formula & symmetry & method & result \\
\hline
monoclinic Na₅Cl₄Br & C2/m & r2SCAN+D4 & unit-cell volume 453.2 Å³; number of formula units Z 2; volume per atom 22.66 Å³ \\
tetragonal Mg₄IrCu & I422 & r2SCAN+SOC & cell volume 215.6 Å³; number of formula units Z 2 \\
monoclinic Na₂CuMnO₄ & P2/m & r2SCAN+U & unit cell volume 87.60 Å³; number of formula units Z 1 \\
rhombohedral In₂Al₃As₄Bi & R3m & DFT (PBEsol) & cell volume (hexagonal axes) 799.0 Å³; number of formula units Z 3 \\
tetragonal Ag₃CuNi₂Sn₂ & P4̄m2 & DFT (PBEsol) & volume of the unit cell (8 atoms) 123.1 Å³ \\
orthorhombic Co₂Ni & Pnma & DFT (r2SCAN) & conventional cell volume 127.0 Å³; number of formula units Z 4; volume per atom 10.58 Å³ \\
rhombohedral Cr₂GeVTe₆ & R3 & r2SCAN+rVV10 & cell volume (hexagonal axes) 779.4 Å³; number of formula units Z 3 \\
rhombohedral BaSnF₆ (barium hexafluorostannate) & R3̄ & DFT (r2SCAN) & volume of the conventional unit cell (hexagonal axes) 350.6 Å³; number of formula units Z 3; volume per atom 14.61 Å³ \\
orthorhombic BaPbRu₂O₆ & Imm2 & MACE-MPA-0 (machine-learned potential) & unit cell volume 263.0 Å³; number of formula units Z 2; volume per atom 13.15 Å³ \\
tetragonal ordered Mg₀.₂Cd₀.₄Hg₀.₄Se & I4̄m2 & DFT (PBEsol) & unit-cell volume 562.3 Å³; number of atoms in the cell 20 \\
TlCaI3 & Cmcm & vdW-DF-cx & volume of the unit cell (Z = 4) 767.4 Å³; volume per atom 38.37 Å³ \\
trigonal RePt₂SSe₅ & P3m1 & DFT-LDA & volume of the unit cell 171.8 Å³; number of formula units Z 1 \\